First-principles data

Calculations on Pb5S2Se2Te (C2/m) with PET-OMAD-S (machine-learned potential) yield a unit cell volume of 565.1 Å³, a number of atoms in the cell of 20 and a volume per atom of 28.25 Å³.
With LDA, we obtain for LaGeAs (I-4m2) a unit cell volume of 276.3 Å³ and a number of formula units Z of 4.